Simulation summary

Task: estimate the r2SCAN result for beta-TiCu4.
Answer: elastic constant C11 260 GPa, elastic constant C12 89.3 GPa, elastic constant C13 132 GPa, elastic constant C22 290 GPa, elastic constant C23 88.5 GPa and elastic constant C33 275 GPa

Task: estimate the r2SCAN + spin-orbit coupling result for hole carriers in Li2BaMg2Ge2 in R-3m, No. 166 (remark: The undoped crystal's own electrons and holes change the coefficient by 10 μV/K or more up to 10²⁰ per cm³ at 300 K, up to 10²⁰ at 600 K and up to 10²⁰ at 900 K, and the second set's often at heavier doping and lower temperature too. Those values, of which some even have their sign reversed, hang on the overlap, and on giving electrons and holes the same relaxation time. r2SCAN can close a real gap. HSE06 gives these bands no gap).
Answer: maximum PF/τ at room temperature 4.3 ×10¹⁰ W/(m K² s), maximum PF/τ at 600 K 11 ×10¹⁰ W/(m K² s) and maximum PF/τ at 900 K 23 ×10¹⁰ W/(m K² s)

Q: What does r2SCAN give for K2Cr3As3 in Amm2, No. 38?
A: The T_MF is 1700 K and the magnon energy bandwidth is 433 meV.

Task: estimate the PBEsol result for RbNa2SbO4 in I-42m, No. 121 (under biaxial strain of +3% in the (001) plane).
Answer: ε(0) 7